Sn2ZrS4Te2 in P3m1 by r2SCAN+rVV10 -> unit-cell volume (9 atoms) 231.9 Å³, volume per atom 25.76 Å³